First-principles data

- Rb5AuBi2 in R-3m: r²SCAN+rVV10 energy above hull (E_hull) 0.0 meV per atom, E_coh per atom 2.13 eV atom⁻¹, crystal density 5.20 g/cm^3, DFT+SOC formation energy -0.487 eV atom⁻¹
- BaMgSbF in P4/nmm, evaluated at temperature T = 300 K: r²SCAN+rVV10 wavenumber below which vibrational modes carry 50% of the heat current 49 cm^-1, wavenumber below which vibrational modes carry 90% of the heat current 114 cm^-1
- YScCTe in P6_3mc: GGA-PBEsol stiffness matrix element C33 182.3 GPa, stiffness matrix element C44 73.03 GPa, Poisson's ratio (Voigt–Reuss–Hill average) 0.254, polycrystalline longitudinal elastic wave velocity vl 5.541 km/s, transverse elastic wave velocity in the polycrystal 3.184 km/s, Debye temperature (elastic) 390.6 K
- Sr3SbBO3 in P6_3/mmc, antimony vacancy: r²SCAN with HSE06 band edges (2+/+) CTL above the VBM 0.83 eV, (2+/+) CTL below the CBM 2.10 eV, (+/0) CTL above the VBM 2.41 eV, (+/0) CTL below the CBM 0.52 eV, (0/-) CTL above the VBM 2.77 eV, (0/-) CTL below the CBM 0.15 eV